compound & symmetry & functional & unit cell volume (hexagonal axes, 48 atoms) [Å³] & volume per atom [Å³] \\
\hline
PuCe$_3$Cs$_4$Se$_8$ & R$\bar{3}$m & r2SCAN+rVV10 & 1663 & 34.64 \\